r2SCAN+rVV10 run on VSeS [R-3m] finished: absorption cross section per particle volume (C_abs/V) for a small sphere immersed in water, 400 to 700 nm = 16 μm²/μm³, absorption cross section per particle volume (C_abs/V) for a small sphere immersed in water, 700 to 1350 nm = 4.2 μm²/μm³
r2SCAN+rVV10 run on La4CoPdI2 [P2/m] finished: absorption cross section per particle volume (C_abs/V) for a small sphere immersed in water, 400 to 700 nm = 17 μm²/μm³, absorption cross section per particle volume (C_abs/V) for a small sphere immersed in water, 700 to 1350 nm = 9.2 μm²/μm³